DFT results

Calculations on SrI2·6H2O (P321) with r2SCAN+rVV10 yield an electron effective mass of 0.39 electron masses. With hybrid DFT (HSE06), we obtain for Be4MgTe5 (I-4m2) (remark: doubtful) an electron effective mass of 0.36 electron masses. Calculations on YInSe3 (R3c) with DFT-PBEsol yield an electron effective mass of 0.24 electron masses. Calculations on LiBaBiSe3 (P21/m) with r2SCAN+rVV10 yield an electron effective mass of 0.33 electron masses. Calculations on Li2CdSiO4 (Pmn21) with DFT (r2SCAN) yield an electron effective mass of 0.44 electron masses. With r2SCAN+rVV10, we obtain for C16H18N4O4 (P-1) an electron effective mass of 3.10 electron masses. With DFT (r2SCAN), we obtain for Ca3CuIrO6 (C2/c) an electron effective mass of 21.00 electron masses. With DFT-PBEsol, we obtain for Mg2AgAlS4 (Aem2) an electron effective mass of 0.23 electron masses.